{"compound": "Au2SCl2", "space_group": "P-1, No. 2", "method": "r²SCAN+rVV10", "hole effective mass along a direction 34° from [1−11] [m_0]": 0.35, "hole effective mass along a direction 4° from [110] [m_0]": 0.77, "valence-band hole effective mass at an angle of 19° to the reciprocal axis c* [m_0]": 3.6}
{"compound": "RbSmS4", "space_group": "P4/nbm, No. 125", "method": "r²SCAN+rVV10", "m_h* (ab plane) [m_0]": 0.33}
{"compound": "CaMg2I6", "space_group": "C2/m, No. 12", "method": "r²SCAN+rVV10", "[10−1] hole mass [m_0]": 0.51, "m_h* (∥ b) [m_0]": 2.4, "hole effective mass along a direction 24° from [101] [m_0]": 2.6}
{"compound": "CuAuIn2S4", "space_group": "Fmm2, No. 42", "method": "r2SCAN", "m_h* (∥ b) [m_0]": 1.2, "effective hole mass along the crystallographic c axis [m_0]": 1.7, "effective mass of holes in the a direction [m_0]": 6.2}
{"compound": "ThPuBr6", "space_group": "R-3, No. 148", "method": "r²SCAN+rVV10", "m_h* (ab plane) [m_0]": 34, "effective hole mass along the crystallographic c axis [m_0]": 17}
{"compound": "AgAlP2Se6", "space_group": "C2, No. 5", "method": "r²SCAN+rVV10", "m_h* (∥ b) [m_0]": 0.41, "hole effective mass along a direction 10° from [101] [m_0]": 0.72, "hole effective mass along a direction 3° from [10−1] [m_0]": 1.6}
{"compound": "Zn5Se4S", "space_group": "P3m1, No. 156", "method": "r2SCAN", "m_h* (ab plane) [m_0]": 0.75}
{"compound": "d-type KCuF3", "method": "r2SCAN", "m_h* (ab plane) [m_0]": 2.4, "effective hole mass along the crystallographic c axis [m_0]": 5.1}